Within HSE06+D3, a two-dimensional crystal of Mg2Ga2S5 (untwisted bilayer, S over a subsurface S site of the other layer) is found to have an E_vac − E_CBM of 3.63 eV.